Computed values

We ran r2SCAN on AlBO4Sn (space group Pnma) and found that its energy above the convex hull is 0.0 meV atom⁻¹, its cohesive energy Ec is 6.03 eV atom⁻¹, its calculated density is 4.60 g/cc and its ΔHf (incl. SOC) is -2.539 eV atom⁻¹. When valence-band holes in BFN2Sr2 (space group Pnma) is calculated with HSE06 + SOC, the Seebeck coefficient S at T = 600 K and doping concentration 1e+18 cm⁻³ is 623 μV K⁻¹, the Seebeck coefficient S at T = 600 K and doping concentration 1e+19 cm⁻³ is 425 μV K⁻¹, the Seebeck coefficient S at T = 600 K and doping concentration 1e+20 cm⁻³ is 232 μV K⁻¹ and the Seebeck coefficient S at T = 600 K and doping concentration 1e+21 cm⁻³ is 71 μV K⁻¹. We ran r2SCAN on Fe4InTi5 (space group P4/mmm) and found that its number of electrons in occupied 3d states per Ti atom is 2.9, its occupied Ti 3d band center relative to the Fermi level is -1.91 eV, its number of electrons in occupied 3d states per Fe atom is 6.9, its occupied Fe 3d band center relative to the Fermi level is -2.09 eV, its number of electrons in occupied 5s states per In atom is 1.1 and its occupied In 5s band center relative to the Fermi level is -6.25 eV. When a freestanding sheet of O3Sn2 is calculated with PBEsol, the ionization potential (IP) is 5.4 eV.